formula & space group & case & functional & remark & result \\
\hline
Mg2C3 & C2/m & - & r²SCAN & - & net magnetization 0.00 μ_B/atom \\
NbNi$_2$ & I4/mmm, no. 139 & - & vdW-DF3-opt1 & without LO-TO splitting & highest-frequency Γ mode without LO–TO splitting 241 cm^-1 \\
Tl$_6$TeO$_6$ & R$\bar{3}$, no. 148 & - & r²SCAN & - & hydrostatic pressure coefficient of the energy gap -28.2 meV/GPa; computed V(dE_g/dV) 0.94 eV; computed volume deformation potential of the minimum direct band gap 0.88 eV; bulk modulus −V(∂P/∂V) 33.3 GPa \\
PuNiAs & P63/mmc & - & r²SCAN & - & ε$_1$ at 633 nm 3.6; optical dielectric constant (imaginary part, 633 nm) 18 \\
CrB-type ScSi & - & - & optB86b-vdW & - & E$_{form}$ -0.87 eV/atom \\
Mo$_2$Ga$_2$C & P6$_3$/mmc, no. 194 & - & r²SCAN & - & volume 14.4 Å^3/atom \\
La$_3$Co$_2$In$_3$ & P$\bar{6}$2m, no. 189 & - & r²SCAN & - & La 5d electron count per atom (filled states) 2.3; centroid of the occupied La 5d PDOS (E$_F$ = 0) -1.89 eV; La 4f electron count per atom (filled states) 0.2; centroid of the occupied La 4f PDOS (E$_F$ = 0) -1.16 eV; Co 3d electron count per atom (filled states) 7.7; centroid of the occupied Co 3d PDOS (E$_F$ = 0) -2.11 eV \\
rutile SnO$_2$ & P4$_2$/mnm, no. 136 & tin-site cadmium & HSE06 & further charges may be stable & PL FWHM (300 K, electron capture, initial charge -1) 0.52 eV \\
HfMoGe & Pnma, no. 62 & - & PBEsol & - & net magnetization 0.00 μ_B/atom \\
V$_3$CrMn$_4$ & P4/mmm, no. 123 & (001) surface, terminated by Mn over V, Mn, V, Mn and V & r²SCAN & - & E$_{vac}$ − E$_F$ 3.86 eV \\
YNiSi3 & Cmmm & (010) surface, ending in 2 Si over Ni & r²SCAN & - & direction-averaged surface stress (tensile positive) 3.0 N/m \\
CsRbBe$_2$As$_2$ & Cm, no. 8 & - & r²SCAN+rVV10 & - & volume 27.4 Å^3/atom \\